- ordered Hf0.5Ti0.5N (P4/mmm): LAK volume of the conventional unit cell (4 atoms) 43.55 Å³
- InB3N4 (P-43m): GFN1-xTB (tight binding) volume of the conventional unit cell 65.61 Å³, number of formula units Z 1
- TaWS4 (P-6m2): DFT (LDA) volume of the conventional unit cell (Z = 1) 104.5 Å³, volume per atom 17.42 Å³
- Fr2AsOF5 (I4mm): DFT (r2SCAN) volume of the conventional unit cell 392.0 Å³, number of formula units Z 2
- SrAg2GeS4 (I222): hybrid DFT (HSE06) volume of the conventional unit cell (Z = 2) 365.9 Å³
- SrNi2Zn3 (P6/mmm): PET-OMat-S (machine-learned potential) volume of the conventional unit cell 101.4 Å³, number of formula units Z 1
- D022 TaPd3: DFT (LDA) volume of the conventional unit cell (8 atoms) 116.0 Å³, volume per atom 14.50 Å³
- B19 TiAu (Pmma): EAM (force field) volume of the conventional unit cell (Z = 2) 71.70 Å³
- Nb5Sb (Cmmm): BEEF-vdW volume of the conventional unit cell (12 atoms) 223.6 Å³
- Pb2SSe (P4/mmm): DFT (LDA) volume of the conventional unit cell 105.5 Å³, number of formula units Z 1
- LiAlVO3 (C2/m): DFT (r2SCAN) volume of the conventional unit cell 212.9 Å³, number of formula units Z 4
- Mg2Cd2Zn2Te5Se (C2): DFT (r2SCAN) volume of the conventional unit cell (24 atoms) 749.6 Å³, volume per atom 31.23 Å³
- K2LiAlH6 (Fm-3m): DFT-PBEsol volume of the conventional unit cell 458.8 Å³, number of atoms in the cell 40
- cubic SrTiO3 (Pm-3m): DFT (r2SCAN) volume of the conventional unit cell (5 atoms) 59.65 Å³
- Y6NiGa2 (P-62m): DFT (r2SCAN) volume of the conventional unit cell (Z = 1) 232.7 Å³
- Ga3B3As4Bi2 (P3m1): DFT (r2SCAN) volume of the conventional unit cell (Z = 1) 247.3 Å³